Formula  Theory  Mean Bader basin volume (Fe) [Å³]  Mean Bader basin volume (Ge) [Å³]
hexagonal FeGe  r2SCAN  11.3  18.1